Computed values

Q: What does DFT (LDA) give for CdSiPBi (I212121)?
A: The cell volume is 408.6 Å³ and the number of formula units Z is 4.

Task: estimate the WC result for FeNaS3 (R-3, No. 148).
Answer: volume of the unit cell (hexagonal axes) 564.6 Å³, number of formula units Z 6 and volume per atom 18.82 Å³

Task: estimate the DFT-r2SCAN result for Au4La3Zn4 (Immm, No. 71).
Answer: unit-cell volume 477.0 Å³ and number of formula units Z 2

Task: estimate the MACE-MPA-0 (machine-learned potential) result for AuNiPdPt (Cm, No. 8).
Answer: unit cell volume 242.7 Å³ and number of atoms in the cell 16

Q: What does DFT-PBEsol give for Ag3Sn (Pm-3m)?
A: The conventional cell volume (Z = 1) is 72.72 Å³.

Task: estimate the DFT-r2SCAN result for BiCuZn (F-43m, No. 216).
Answer: volume of the conventional unit cell (Z = 4) 241.7 Å³

Task: estimate the MS2 result for orthorhombic cesium lead bromide (Pnma, No. 62).
Answer: unit cell volume 804.4 Å³ and number of atoms in the cell 20

Task: estimate the DFT-r2SCAN result for MgMn4Sn (F-43m, No. 216).
Answer: volume of the conventional unit cell 314.8 Å³, number of atoms in the cell 24 and volume per atom 13.12 Å³

Q: What does PET-OMat-S (machine-learned potential) give for HfNiZn (I4mm, No. 107)?
A: The unit-cell volume (6 atoms) is 92.25 Å³ and the volume per atom is 15.38 Å³.

Task: estimate the rSCAN result for Ag6BiPS6 (R3, No. 146).
Answer: cell volume (hexagonal axes, 42 atoms) 921.2 Å³

Q: What does CHGNet 0.3.0 (machine-learned potential) give for O3PdSr2 (Immm, No. 71)?
A: The unit cell volume is 186.8 Å³ and the number of formula units Z is 2.

Q: What does DFT-PBE give for FeSi-type osmium monosilicide?
A: The volume of the conventional unit cell is 110.1 Å³, the number of formula units Z is 4 and the volume per atom is 13.76 Å³.

Task: estimate the DFT-r2SCAN result for Cu2(SeO3)2·H2O (P2_1/c, No. 14).
Answer: conventional cell volume (52 atoms) 617.2 Å³

Q: What does DFT-HSE06 give for Ta3Pt (Pm-3n)?
A: The cell volume is 137.6 Å³, the number of atoms in the cell is 8 and the volume per atom is 17.20 Å³.

Task: estimate the r²SCAN+rVV10 result for NbO6Pb2Zr (R3m, No. 160).
Answer: unit cell volume (hexagonal axes) 417.6 Å³ and number of atoms in the cell 30

Task: estimate the DFT-r2SCAN result for HfI2O (Immm, No. 71).
Answer: unit cell volume 244.1 Å³, number of atoms in the cell 8 and volume per atom 30.51 Å³

Task: estimate the MS2 result for In2LiRu (Fm-3m, No. 225).
Answer: volume of the conventional unit cell 265.6 Å³ and number of atoms in the cell 16

Task: estimate the DFT-r2SCAN result for Y4Pt3Cu (Pmm2).
Answer: volume of the unit cell (8 atoms) 176.4 Å³

Q: What does HISS+SOC give for Al3Cu3ScZr2 (Amm2, No. 38)?
A: The conventional cell volume is 298.9 Å³ and the number of atoms in the cell is 18.

Q: What does DFT-r2SCAN give for O5TaV (P2/m, No. 10)?
A: The volume of the conventional unit cell is 213.3 Å³ and the number of atoms in the cell is 14.

Q: What does DFT-r2SCAN give for Al3Ga2Mg3 (P6_3/mmc, No. 194)?
A: The conventional cell volume is 308.5 Å³ and the number of atoms in the cell is 16.

Task: estimate the PET-OMat-S (machine-learned potential) result for Al2N5Sc3 (I4/mmm, No. 139).
Answer: volume of the unit cell (20 atoms) 209.8 Å³ and volume per atom 10.49 Å³

Task: estimate the DFT-PBEsol result for CuIn4Mn3 (I4/mmm, No. 139) (remark: not the ground state).
Answer: cell volume V (Z = 2) 264.1 Å³ and volume per atom 16.50 Å³

Q: What does DFT-r2SCAN give for BaMg3Te4 (Pm-3m, No. 221)?
A: The unit cell volume (Z = 1) is 256.2 Å³.

Q: What does PET-MAD-S 1.6 (machine-learned potential) give for Ruddlesden–Popper K3Cd2F7 (I4/mmm)?
A: The volume of the unit cell is 419.1 Å³ and the number of atoms in the cell is 24.

Task: estimate the DFT-PBE result for GdCrS3 (Cmcm).
Answer: cell volume 375.6 Å³ and number of atoms in the cell 20

Q: What does DFT-PBE give for MgAl (R-3m)?
A: The unit cell volume (hexagonal axes) is 116.9 Å³ and the number of formula units Z is 3.

Q: What does HSEsol give for AsCu7K40O16Se8 (P1, No. 1)?
A: The cell volume V is 1928 Å³ and the number of formula units Z is 1.

Task: estimate the PET-MAD-S 1.6 (machine-learned potential) result for In2Ga3AlSb6 (P3m1).
Answer: unit cell volume (12 atoms) 372.0 Å³

Task: estimate the rVV10 result for PtSe (R-3m, No. 166).
Answer: volume of the unit cell (hexagonal axes, Z = 6) 250.0 Å³

Q: What does DFT-r2SCAN give for CdInSbTe (Pmn21)?
A: The volume of the unit cell (8 atoms) is 282.2 Å³.

Task: estimate the DFT-r2SCAN result for C2SiTa4Zn (P-6m2, No. 187).
Answer: unit-cell volume 112.0 Å³ and number of formula units Z 1